Computed values

| Compound | Space group | Method | Remark | Result |
|---|---|---|---|---|
| Ac2 Bi1 Li4 Na2 Sb3 | Cm | HSE | - | unit cell volume (Z = 2) 626.0 Å³; volume per atom 26.08 Å³ |
| CaGaAsO | P63mc | GGA-PBEsol | - | unit cell volume (Z = 2) 148.7 Å³; volume per atom 18.59 Å³ |
| O6 Sr1 V2 | P-31m | MACE-MPA-0 (machine-learned potential) | - | volume of the conventional unit cell (9 atoms) 120.7 Å³; volume per atom 13.41 Å³ |
| Co1 Fe2 Mn3 | P2/m | HSE | not the ground state; doubtful | cell volume V 59.65 Å³; number of atoms in the cell 6 |
| Ga1 Pb1 S1 | R-3m | r²SCAN+rVV10 | - | unit cell volume (hexagonal axes) 453.4 Å³; number of formula units Z 6; volume per atom 25.19 Å³ |
| Ta4Nb2Mn7H3 | R32 | r²SCAN | - | volume of the unit cell (hexagonal axes) 625.0 Å³; number of atoms in the cell 48; volume per atom 13.02 Å³ |
| Mg4 S1 Te3 | Amm2 | r²SCAN | - | unit cell volume 491.0 Å³; number of formula units Z 2; volume per atom 30.68 Å³ |
| Mo1 Nb1 S2 Se2 | P-6m2 | PBE+D3(BJ) | - | unit cell volume 114.6 Å³; number of atoms in the cell 6; volume per atom 19.10 Å³ |
| Mo4 O21 Rb6 U2 | P-1 | r²SCAN | - | unit cell volume (Z = 2) 1193 Å³ |
| Br2 O2 Sr1 Zr1 | P4mm | PBE+rVV10L | - | conventional cell volume (Z = 1) 125.3 Å³; volume per atom 20.89 Å³ |
| Al1 B1 O2 | Pmmn | HSE | - | cell volume V (16 atoms) 134.1 Å³; volume per atom 8.380 Å³ |
| ordered Si0.1Ge0.9 | R3m | GGA-PBE | - | conventional cell volume (hexagonal axes, 30 atoms) 711.6 Å³ |
| O2 Pb1 Rb2 | P-1 | r²SCAN+rVV10 | - | unit cell volume (Z = 4) 487.2 Å³; volume per atom 24.36 Å³ |
| FeB-type YNi | - | r²SCAN | - | volume of the unit cell 160.6 Å³; number of atoms in the cell 8 |
| As1 B1 Bi3 Ga3 | Cm | GGA-PBEsol | - | unit-cell volume 418.1 Å³; number of atoms in the cell 16 |
| Mn2CoAuGe2 | P-6m2 | GGA-PBEsol | not the ground state | unit cell volume 82.74 Å³; number of formula units Z 1 |
| anti-CdI2-type W2C | - | PET-MAD-S 1.6 (machine-learned potential) | - | unit-cell volume (Z = 1) 37.37 Å³; volume per atom 12.46 Å³ |
| TiO2 | P3121 | GFN1-xTB (tight binding) | - | cell volume V 153.2 Å³; number of atoms in the cell 9; volume per atom 17.02 Å³ |
| W5Cu | P4/mmm | HSE | - | volume of the unit cell 91.08 Å³; number of formula units Z 1; volume per atom 15.18 Å³ |
| N2 Nb5 | P312 | r²SCAN | - | volume of the unit cell (42 atoms) 602.3 Å³ |
| Au1 K1 O2 | P2_1/c | SevenNet-l3i5+D3(BJ) (machine-learned potential) | - | unit cell volume 129.2 Å³; number of formula units Z 2 |
| H1 N1 Zr1 | F-43m | r²SCAN | - | cell volume V (12 atoms) 125.5 Å³; volume per atom 10.46 Å³ |
| ScCo2 | Fd-3m | PBE+D3 | - | cell volume 315.4 Å³; number of formula units Z 8 |
| Hg4SiO4 | I41/a | r²SCAN+rVV10 | - | unit cell volume 691.2 Å³; number of atoms in the cell 36 |
| Ta3W2N5 | P-6m2 | GGA-PBEsol | - | unit-cell volume 104.0 Å³; number of atoms in the cell 10 |
| Mo1 Pd3 | R-3m | PET-OMat-S (machine-learned potential) | - | cell volume V (hexagonal axes, 12 atoms) 183.7 Å³ |
| Bi2 Cu1 Ga3 Se2 | P-4m2 | LDA | - | unit cell volume 205.3 Å³; number of formula units Z 1 |
| KBa3Bi2In2O12 | R-3m | r²SCAN | - | unit cell volume (hexagonal axes) 907.8 Å³; number of formula units Z 3 |
| Mo4NiSiB2 | I4/mcm | r²SCAN | - | volume of the unit cell 381.1 Å³; number of formula units Z 4 |
| Ge1 Th1 | Fm-3m | r²SCANh | - | volume of the unit cell 225.7 Å³; number of formula units Z 4 |
| Cu2 Se2 Sr1 | P-3m1 | r²SCAN | - | cell volume (5 atoms) 105.2 Å³; volume per atom 21.04 Å³ |
| CoGaGe | Pnma | BEEF-vdW | - | cell volume V 183.4 Å³; number of atoms in the cell 12 |